DFT results

MnFeInGa (Pmmm)
functional: HISS
remark: doubtful
cell volume: 67.35 Å³
number of atoms in the cell: 4

zinc-blende LiF (F-43m)
functional: r2SCAN+U
cell volume V (Z = 4): 78.96 Å³